Calculated properties

We ran r2SCAN+U on K2MgPuCl6 (space group P21/c) and found that its Cl 3p orbital occupancy per atom is 5.6 and its centre of gravity of the occupied Cl 3p states with respect to the top of the valence band is -5.77 eV. When BaAg3In2 (space group Cmcm) is calculated with r2SCAN meta-GGA, the Ba 5p orbital occupancy per atom is 6.0, the normalized first moment of the occupied Ba 5p projected density of states about EF is -14.26 eV, the Ag 4d orbital occupancy per atom is 9.8, the normalized first moment of the occupied Ag 4d projected density of states about EF is -5.07 eV, the In 5s orbital occupancy per atom is 1.3 and the normalized first moment of the occupied In 5s projected density of states about EF is -5.90 eV.